Cu2Au2SnPbO4 (C2) was studied in r2SCAN, where its unit cell volume equals 318.4 Å³ and its number of formula units Z equals 2. Within revPBE, cubic perovskite ScLaO3 (Pm-3m) is found to have a unit cell volume of 68.84 Å³ and a number of atoms in the cell of 5. Within MEAM (force field), Ni$_6$FeCo$_5$ (Immm) is found to have a unit cell volume of 268.5 Å³ and a number of formula units Z of 2. Pd$_5$InAl$_2$ (I4/mmm) was studied in r2SCAN, where its unit cell volume (16 atoms) equals 241.1 Å³ and its volume per atom equals 15.07 Å³. Sn3GeO4 (I4mm) was studied in rev-vdW-DF2, where its unit cell volume equals 272.8 Å³ and its number of formula units Z equals 2. LuScIn$_2$ (P4/mmm) was studied in HSE06, where its unit cell volume (4 atoms) equals 95.08 Å³ and its volume per atom equals 23.77 Å³. Within vdW-DF3-opt2, Ca$_4$AuCu (I422) is found to have a unit cell volume (Z = 2) of 337.3 Å³. TmMnO3 (Pnma) was studied in r2SCAN+U, where its unit cell volume (Z = 4) equals 220.2 Å³. Within PBE, Al2CS (R3m) is found to have a unit cell volume (hexagonal axes) of 188.7 Å³ and a number of atoms in the cell of 12. Within r2SCAN, MgTi$_2$NiPt$_2$Zn$_2$ (P$\bar{4}$m2) is found to have a unit cell volume of 116.2 Å³ and a number of atoms in the cell of 8. Within RPBE, Lu$_2$ScTl$_9$ (P$\bar{3}$m1) is found to have a unit cell volume of 336.8 Å³, a number of formula units Z of 1 and a volume per atom of 28.06 Å³. Within HSEsol, CdAu$_2$SnS$_4$ (C2/c) is found to have a unit cell volume of 740.8 Å³ and a number of formula units Z of 4. Cs2La(N3)Te2 (P-3m1) was studied in r2SCAN, where its unit cell volume equals 287.0 Å³, its number of formula units Z equals 1 and its volume per atom equals 35.87 Å³. Within r2SCAN+U, CsCrV$_2$O$_7$ (P2/c) is found to have a unit cell volume (22 atoms) of 293.3 Å³. HfP$_2$O$_7$ (P$\bar{1}$) was studied in r2SCAN, where its unit cell volume equals 291.4 Å³ and its number of atoms in the cell equals 20. Within ωB97X, BeO$_2$ (Pa$\bar{3}$) is found to have a unit cell volume (Z = 4) of 80.09 Å³. Within r2SCAN, CaAuAs (P6$_3$mc) (remark: doubtful) is found to have a unit cell volume (6 atoms) of 135.2 Å³ and a volume per atom of 22.53 Å³. MgCu2-type LaAl$_2$ was studied in r2SCAN, where its unit cell volume (Z = 8) equals 538.1 Å³. Within r2SCAN+rVV10, CsTlGa$_2$Br$_8$ (R$\bar{3}$) is found to have a unit cell volume (hexagonal axes) of 1261 Å³ and a number of formula units Z of 3. NaBiTi$_2$O$_6$ (Pc) was studied in r2SCAN, where its unit cell volume equals 234.8 Å³, its number of formula units Z equals 2 and its volume per atom equals 11.74 Å³. Within r2SCAN, La$_2$RhTe (R$\bar{3}$m) is found to have a unit cell volume (hexagonal axes, Z = 3) of 363.6 Å³. RuNbO$_4$ (Cmmm) was studied in PBEsol, where its unit cell volume (Z = 2) equals 132.4 Å³. Sr2AuP (R3m) was studied in PBEsol (remark: doubtful: it relaxed to a cell whose proportions differ from the given one's by over 8%), where its unit cell volume (hexagonal axes, 12 atoms) equals 365.4 Å³. CePdIn$_2$ (Cmcm) was studied in SevenNet-l3i5 (machine-learned potential), where its unit cell volume (16 atoms) equals 374.2 Å³ and its volume per atom equals 23.39 Å³.